## SrCa8As6 (space group R-3), O on As's site
DFT-HSE06 results
transition level above valence band (+1/0): 1.54 eV
transition level below conduction band (+1/0): 0.51 eV
transition level above valence band (0/-1): 1.95 eV
transition level below conduction band (0/-1): 0.09 eV

## AlBa3F9 (space group Pnma), point defect H_i
DD-RSH-CAM results
transition level above valence band (+1/-1): 8.71 eV
transition level below conduction band (+1/-1): 4.03 eV

## LaBiCu2O2Se2 (space group P4mm), Bi vacancy
r²SCAN with HSE06 band edges results
transition level above valence band (0/-1): 0.01 eV
transition level below conduction band (0/-1): 1.00 eV
transition level above valence band (-1/-2): 0.04 eV
transition level below conduction band (-1/-2): 0.97 eV
transition level above valence band (-2/-3): 0.09 eV
transition level below conduction band (-2/-3): 0.92 eV

## ZrSrF6 (space group Cmme), point defect Ta_Zr
r²SCAN with HSE06 band edges results
transition level above valence band (+1/0): 6.69 eV
transition level below conduction band (+1/0): 2.03 eV
transition level above valence band (0/-1): 8.04 eV
transition level below conduction band (0/-1): 0.68 eV

## AlPd2Hf2Sb (space group I-42d), point defect V_Sb
r²SCAN with HSE06 band edges results
transition level above valence band (+1/0): 0.42 eV
transition level below conduction band (+1/0): 0.27 eV

## Ga6Ba2O11 (space group Pnnm), point defect C_O, site multiplicity 8, Wyckoff letter h, frac. coords 0.14 0.95 0.16
DFT-HSE06 results
remark: further charges may be stable
transition level above valence band (+4/+2): 2.05 eV
transition level below conduction band (+4/+2): 2.48 eV
transition level above valence band (+2/0): 2.48 eV
transition level below conduction band (+2/0): 2.05 eV
transition level above valence band (0/-1): 2.71 eV
transition level below conduction band (0/-1): 1.83 eV

## Al2Ca2O5 (space group Fmmm), point defect N_O, 16n site at (0.22, 0, 0.11)
r²SCAN with HSE06 band edges results
transition level above valence band (+1/0): 0.74 eV
transition level below conduction band (+1/0): 4.42 eV
transition level above valence band (0/-1): 2.08 eV
transition level below conduction band (0/-1): 3.08 eV

## MgCd4Te5 (space group I-4m2), F on Te's site, site 4f at 0 0.5 0.05
r²SCAN+rVV10 with HSE06 band edges results
transition level above valence band (+1/-1): 1.34 eV
transition level below conduction band (+1/-1): 0.52 eV